First-principles data

* Co1 Si1 V1 (space group Pnma, orthorhombic): r²SCAN B/G 1.59, longitudinal elastic wave velocity (v$_{l}$) 7.46 km/s, S-wave velocity V$_{S}$ 4.36 km/s, mean sound velocity v$_{m}$ 4.84 km/s, Debye characteristic temperature 630 K, minimum lattice thermal conductivity 1.7 W/(m·K)
* Pd1 Sr2 Zn2 (space group C2/m, monoclinic): r²SCAN volume-normalized absorption cross section of a small nanosphere in water (400–700 nm) 32 μm²/μm³, volume-normalized absorption cross section of a small nanosphere in water (700–1350 nm) 5.8 μm²/μm³